Computed values

According to r2SCAN meta-GGA, Li2O (space group Fm-3m) has a band edge's slope at 300 K (valence edge at a fixed lattice) of 0.18 meV/K, a band edge's zero point shift (valence edge at a fixed lattice) of 357 meV and a band edge's shift at 300 K (valence edge at a fixed lattice) of 375 meV.
According to r2SCAN meta-GGA, tetragonal Ca2 Cs1 F7 Rb2 (space group No. 139) has a distance to the next valence band of 0.00 eV.
At the r²SCAN+rVV10 level, orthorhombic Fr2 Se2 Zn1 (space group No. 72) shows a hole mass (along c) of 1.4 m_e, a hole mass (along a) of 1.5 m_e and a hole mass (along b) of 11 m_e.
According to r2SCAN meta-GGA, SrSc4Ag5 (space group P4/mmm) has a formation energy of -0.2 eV per atom.
According to GFN1-xTB (tight binding), trigonal C1 Ge6 Si1 (space group No. 156) (remark: without LO-TO splitting) has a highest zone-center phonon of 536 cm⁻¹.
According to r²SCAN+rVV10, palmierite-type strontium orthovanadate has a shear modulus of 42 GPa and a Young's modulus of 110 GPa.
According to r2SCAN meta-GGA, glassy La–Al–Hf–Zr–O–N (18.2 at.% La, 9.3 at.% Al, 7.6 at.% Hf, 7.2 at.% Zr, 31.1 at.% O and 26.5 at.% N) (remark: a learned potential made the glass) has a static dielectric constant of 22.944.
According to HSE06 hybrid DFT, monoclinic C₄H₆O₄Zn (space group No. 14) has a theoretical least direct gap of 6.97 eV and a theoretical band gap with spin-orbit coupling of 6.92 eV.